1. tin(II) monofluorophosphate [P2_1/c, no. 14], In-for-Sn substitution: DFT-HSE06 (+/0) defect level above the top of the valence band 1.60 eV, (+/0) defect level below the bottom of the conduction band 2.85 eV, (0/-) defect level above the top of the valence band 1.92 eV, (0/-) defect level below the bottom of the conduction band 2.53 eV
2. wurtzite-stannite Cu2HgGeS4 [Pmn2_1, no. 31], Li-for-Hg substitution: r²SCAN with HSE06 band edges (0/-) defect level above the top of the valence band 0.05 eV, (0/-) defect level below the bottom of the conduction band 1.13 eV